Ba3EuIr2O9 in C2/c; r2SCAN meta-GGA; conventional cell volume: 892.2 Å³; number of atoms in the cell: 60; volume per atom: 14.87 Å³
LaY3O6 (lanthanum yttrium oxide) in Cm; r2SCAN meta-GGA; volume of the conventional unit cell: 285.6 Å³; number of atoms in the cell: 20; volume per atom: 14.28 Å³